First-principles data

Within r²SCAN, Cu$_{2}$In$_{2}$S$_{3}$Te (C2) is found to have a smallest first-neighbour distance of copper of 2.309 Å and a distance from Cu to its farthest first-shell neighbor of 2.594 Å.